Simulation summary

According to r²SCAN with HSE06 band edges, phosphorus incorporated on the silicon sublattice in X1-lutetium oxyorthosilicate (under the most favorable growth conditions for the defect) has a formation energy with the Fermi level at midgap of -0.23 eV.
At the r²SCAN with HSE06 band edges level, phosphorus incorporated on the silicon sublattice in SnZn$_{2}$SiAs$_{4}$ (space group I$\bar{4}$) (under the most favorable growth conditions for the defect) shows a formation energy with the Fermi level at midgap of 1.05 eV.